Calculated properties

Formula, Space group, Theory, Remark, Result
GaAl4N5, No. 156, DFT (r2SCAN), -, cell volume V 848.0 Å³; number of formula units Z 8
Sr2ZrTiO6, No. 123, revTPSS, -, unit-cell volume (10 atoms) 133.2 Å³
Bi3ScS3Te3, No. 6, r2SCAN+D3(BJ), -, cell volume V 293.4 Å³; number of atoms in the cell 10
Hg5S3Se2, No. 119, Stillinger-Weber (force field), -, conventional cell volume 525.7 Å³; number of formula units Z 2
Ba2IrGa, R3m, PET-OMAD-S (machine-learned potential), -, cell volume (hexagonal axes) 442.7 Å³; number of atoms in the cell 12
Ca4NiFe8O17, P1, PBE+U, -, unit cell volume (30 atoms) 360.0 Å³; volume per atom 12.00 Å³
V2IrCo, No. 166, MACE-MPA-0 (machine-learned potential), not the ground state, "unit-cell volume (hexagonal axes, Z = 3) 158.7 Å³; volume per atom 13.23 Å³"
C10H13AgO2S2, No. 2, r2SCAN+rVV10, -, unit-cell volume (Z = 2) 585.8 Å³; volume per atom 10.46 Å³